DFT results

r2SCAN run on MgCdZn2S4 (I-42m, no. 121) finished: unit cell volume (16 atoms) = 346.9 Å³
PBEsol run on AgPS (Pnma, no. 62) finished: cell volume V = 240.9 Å³, number of atoms in the cell = 12
r2SCAN run on Ca5AgAu4 (P4/mmm, no. 123) finished: volume of the unit cell (Z = 1) = 237.7 Å³
r2SCAN run on Na3P3O6N3H3·H2O (C2, no. 5) finished: volume of the unit cell (Z = 4) = 886.2 Å³